According to DFT-LDA, ZrAg (R-3m) has a conventional cell volume (hexagonal axes, Z = 3) of 111.5 Å³.